Computed values

compound	symmetry	functional	reflectance at 450 nm [%]	reflectance at 550 nm [%]	reflectance at 633 nm [%]	reflectance at 650 nm [%]
tetragonal Mg₇Ag	I4/mmm	DFT (r2SCAN)	90	90	90	90
YCoGa4	Cmcm	DFT (r2SCAN)	58	58	57	57
cubic YMn₇O₁₂	Im-3	r2SCAN+U	13	10	6	10
hexagonal Sc₃CoRu₂Sn₃	P-62m	DFT (r2SCAN)	51	47	47	48